crystal, space group, method, result
Sc2GaInO6, "Cm, No. 8", PBE, volume of the conventional unit cell (20 atoms) 263.0 Å³
Rh3BaSi2, "P6/mmm, No. 191", PBEsol, volume of the conventional unit cell (Z = 1) 101.7 Å³; volume per atom 16.95 Å³
CsCl-type RuSi, Pm-3m, PBE, volume of the conventional unit cell 25.42 Å³; number of atoms in the cell 2
CoNi2CsO6, "P-31m, No. 162", r2SCAN+U, volume of the conventional unit cell (Z = 1) 142.9 Å³; volume per atom 14.29 Å³
BiN3O9, "P2_1/c, No. 14", r2SCAN+rVV10, volume of the conventional unit cell 668.2 Å³; number of formula units Z 4
SrNi4Sn2, I4/mcm, r2SCAN+rVV10, volume of the conventional unit cell (Z = 4) 468.4 Å³
NbSi, P213, PET-MAD-S 1.6 (machine-learned potential), volume of the conventional unit cell (8 atoms) 126.8 Å³; volume per atom 15.85 Å³
MoW3S8, "P-6m2, No. 187", r2SCAN+D3(BJ)-ATM+SOC, volume of the conventional unit cell 218.1 Å³; number of formula units Z 1